First-principles data

r²SCAN+U gives cesium cobalt oxide (Cs2CoO3) in C2/m a unit cell volume of 580.1 Å³, a number of atoms in the cell of 24 and a volume per atom of 24.17 Å³.